| Compound | Space group | Method | Result |
|---|---|---|---|
| AlIn | P4/mmm | DFT-LDA | unit cell volume 40.80 Å³; number of formula units Z 1 |
| BaSrCu2P2 | P-3m1 | PET-OMAD-S (machine-learned potential) | unit cell volume 127.6 Å³; number of formula units Z 1 |
| α-Zn3P2 | - | r2SCANh | volume of the conventional unit cell (Z = 8) 732.0 Å³; volume per atom 18.30 Å³ |
| Ta6MnAl | Pm-3 | r²SCAN | conventional cell volume (8 atoms) 137.0 Å³; volume per atom 17.13 Å³ |
| GaInAs2 | P3m1 | GGA-PBEsol | cell volume V 101.7 Å³; number of formula units Z 1 |
| KCd4ScTe6 | P-3m1 | r²SCAN | cell volume V (Z = 1) 414.8 Å³ |
| HfVO4 | R-3m | MACE-MPA-0 (machine-learned potential) | cell volume (hexagonal axes) 181.5 Å³; number of atoms in the cell 18 |
| In6As5N | P31m | GGA-PBEsol | conventional cell volume 306.7 Å³; number of atoms in the cell 12; volume per atom 25.56 Å³ |